Computed values

Formula; Space group; Functional; Result
osmium beryllium silicide (OsBeSi); I4mm, #107; r2SCAN shifted to the HSE06 gap; "refractive index at 589 nm (across c) 3.97; refractive index at 589 nm (along c) 4.06"
Ba10(PO4)6S; P-3; r2SCAN shifted to the HSE06 gap; "refractive index at 589 nm (across c) 1.75; refractive index at 589 nm (along c) 1.76"
Ag2PbPuCl8; P-1; r2SCAN+rVV10 shifted to the HSE06 gap; "refractive index at 589 nm (at 40° from b) 2.00; refractive index at 589 nm (at 43° from a) 1.59; refractive index at 589 nm (at 48° from c) 1.71"
Ba₂FeMoO₆ (barium iron molybdenum oxide); Immm, #71; r2SCAN+U shifted to the HSE06 gap; "refractive index at 589 nm (along a) 2.07; refractive index at 589 nm (along b) 2.19; refractive index at 589 nm (along c) 2.04"
Cu₂MgSnSe₄ (copper magnesium tin selenide); I-42m, #121; r2SCAN shifted to the HSE06 gap; "refractive index at 589 nm (across c) 3.00; refractive index at 589 nm (along c) 3.44"
rubidium phosphide (RbP₇); Pbcm, #57; r2SCAN+rVV10 shifted to the HSE06 gap; "refractive index at 589 nm (along a) 2.78; refractive index at 589 nm (along b) 2.85; refractive index at 589 nm (along c) 3.08"
C₁₁H₁₆N₂O₅S; P-1, #2; r2SCAN+rVV10 shifted to the HSE06 gap; "refractive index at 589 nm (nearly perpendicular to the bc plane) 1.56; refractive index at 589 nm (at 27° from b) 1.90; refractive index at 589 nm (at 7° from c) 1.92"
rubidium lead uranium sulfide (Rb₂PbU₃S₈); R3m, #160; r2SCAN+rVV10 shifted to the HSE06 gap; "refractive index at 589 nm (across c) 3.21; refractive index at 589 nm (along c) 2.09"
PuO₂(NO₃); Imm2, #44; r2SCAN+rVV10 shifted to the HSE06 gap; "refractive index at 589 nm (along a) 1.82; refractive index at 589 nm (along b) 1.87; refractive index at 589 nm (along c) 1.77"
Rb₂CdP₂O₇; P2₁/c, #14; r2SCAN shifted to the HSE06 gap; "refractive index at 589 nm (at 6° from c) 1.56; refractive index at 589 nm (along b) 1.56; refractive index at 589 nm (nearly perpendicular to the bc plane) 1.57"
Tl2PdBr3F; Amm2; r2SCAN+rVV10 shifted to the HSE06 gap; "refractive index at 589 nm (along a) 2.09; refractive index at 589 nm (along b) 2.43; refractive index at 589 nm (along c) 2.34"
yttrium bismuth titanium oxide (YBi₇Ti₆O₂₄); P1, #1; r2SCAN shifted to the HSE06 gap with spin–orbit coupling; "refractive index at 589 nm (at 3° from b) 2.44; refractive index at 589 nm (nearly perpendicular to the ab plane) 2.45; refractive index at 589 nm (at 3° from a) 2.50"